* TaTe4 (100) (P4/mcc)/BAsO4 (100) (I-4): r2SCAN+rVV10 with HSE06 band edges (remark: this method failed a lab check: a barrier's change between two metals on one substrate) Schottky barrier to the conduction band 0.387 eV, Schottky barrier to the valence band 6.36 eV
* TiSi2 (111) (Fddd)/TiO2 (100) (P42/mnm): r2SCAN+rVV10 with HSE06 band edges (remark: this method failed a lab check: a barrier's change between two metals on one substrate) Schottky barrier to the conduction band 0.45 eV, Schottky barrier to the valence band 2.92 eV
* NiTe2–ML arsenene interface: r2SCAN+rVV10 with HSE06 band edges (remark: this method failed a lab check: a barrier's change between two contacts, against spectra) Schottky barrier to the conduction band 0.882 eV, Schottky barrier to the valence band 1.223 eV
* NbC (100) (Fm-3m)/CdTe (110) (F-43m): r2SCAN+rVV10 with HSE06 band edges (remark: this method failed a lab check: a barrier's change between two metals on one substrate) Schottky barrier to the conduction band 0.31 eV, Schottky barrier to the valence band 0.98 eV
* AlGaN2 (10-10) contacted by AuPb2: r2SCAN with HSE06 band edges (remark: this method failed its lab check) Schottky barrier to the conduction band 2.05 eV, Schottky barrier to the valence band 2.14 eV
* Au (100) (Fm-3m)/SrBr2 (001) (P4/n): r2SCAN+rVV10 with HSE06 band edges (remark: this method failed a lab check: a barrier's change between two metals on one substrate) Schottky barrier to the conduction band 2.91 eV, Schottky barrier to the valence band 2.60 eV
* β-Ga2O3 (001) contacted by ZrNi2Ga: r2SCAN with HSE06 band edges (remark: this method failed its lab check) Schottky barrier to the conduction band 0.10 eV, Schottky barrier to the valence band 4.09 eV
* Pm-3m ErMg(100) on P-4m2 Ga2AsP(100) [zincblende (110)]: r2SCAN+rVV10 with HSE06 band edges (remark: this method failed a lab check: a barrier's change between two metals on one substrate; 4f levels left out) Schottky barrier to the conduction band 1.00 eV, Schottky barrier to the valence band 0.76 eV